Q: What does DFT-HSE06 give for non-crystalline (SiO$_{2}$)$_{0.827}$(Y$_{2}$O$_{3}$)$_{0.117}$(TiO$_{2}$)$_{0.056}$ (remark: a learned potential made the glass)?
A: The calculated electronic gap counting tail states is 5.064 eV.

Task: estimate the DFT-HSE06 result for amorphous Al3O3N (remark: a learned potential made the glass).
Answer: calculated energy gap including localized tail states 4.57 eV